Crystal	Symmetry	Theory	Atomic volume [Å³/atom]
Ba5Bi6O18	R3m, #160	r2SCAN	15.7
BaLaCuS2Se	Cmcm, #63	PBEsol	25.6